{"compound": "CsCl-type CoFe", "system": "ε_biax = +2.4% in the (110) plane", "method": "PBEsol", "calculated band gap [eV]": 0.00, "measured": "unstrained CoFe (phase not stated): band gap = 0 eV (metallic, no gap)"}
{"compound": "CeCuAl", "space_group": "#189", "method": "PET-OMat-S (machine-learned potential)", "volume [Å³/atom]": 19.9}
{"compound": "junction between BiScO₃ and SrSnO₃ (substrate: SrSnO₃(001))", "method": "a dielectric-dependent hybrid + spin-orbit coupling", "hole barrier from the first layer into the second [eV]": 1.360, "calculated first layer's gap [eV]": 3.468, "calculated second layer's gap [eV]": 4.281}
{"compound": "copper tetracyanonickelate", "space_group": "#63", "method": "r²SCAN+rVV10", "effective density of valence states at 300 K [per cm³]": 1.4e+21, "distance to the next valence band of its spin [eV]": 0.00}
{"compound": "gamma-TiAl", "space_group": "P4/mmm", "system": "-1% uniaxial strain along [001]", "method": "optB88-vdW", "lowest optical phonon at the zone centre (negative if imaginary) [cm⁻¹]": 261.6}
{"compound": "sodium chlorate", "space_group": "#198", "method": "optB88-vdW", "calculated band gap [eV]": 5.49}
{"compound": "Co₂SbAs", "space_group": "#59", "method": "r2SCAN", "volume [Å³/atom]": 15.1}
{"compound": "(113)-oriented WMo₂ surface", "space_group": "#69", "method": "r2SCAN", "work function [eV]": 4.66}
{"compound": "Sc₂GaS₄", "space_group": "#166", "method": "r2SCAN", "energy of formation [eV/atom]": -1.66}
{"compound": "C₁₃H₉N₃O₆S₂", "space_group": "#2", "method": "HSE06", "calculated band gap [eV]": 2.38}
{"compound": "MnTaS₄", "space_group": "#12", "method": "r²SCAN + spin-orbit coupling", "orbital moments (spins along b, Ta) [μB]": -0.021}
{"compound": "Th₂Co₂Au", "space_group": "#65", "method": "r2SCAN", "highest NQR line (Th) [MHz]": 178, "field gradient Vzz (Co) [×10²¹ V/m²]": -6.23, "field gradient's asymmetry (Co)": 0.75}
{"compound": "Ba2BS6", "space_group": "P21/c", "system": "(001) surface, ending in Ba over S and S, from the bulk band edges", "method": "r²SCAN+rVV10", "surface ionization energy [eV]": 4.97}
{"compound": "Au₃TaSSe₃", "space_group": "#160", "method": "PBEsol", "lowest optical phonon at the zone centre (negative if imaginary) [cm⁻¹]": 31.89}
{"compound": "Ni2Au2In", "space_group": "Imma", "method": "r2SCAN", "absorption of a small sphere in water (400 to 700 nm) [μm²/μm³]": 18, "absorption of a small sphere in water (700 to 1350 nm) [μm²/μm³]": 5.6}
{"compound": "La2NiIr3Si4", "space_group": "P-4m2", "method": "r2SCAN", "electrons per atom (filled shells, La 5d)": 2.3, "band centre from the Fermi level (filled shells, La 5d) [eV]": -2.99, "electrons per atom (filled shells, La 4f)": 0.2, "band centre from the Fermi level (filled shells, La 4f) [eV]": -2.12, "electrons per atom (filled shells, Ni 3d)": 8.8, "band centre from the Fermi level (filled shells, Ni 3d) [eV]": -2.29}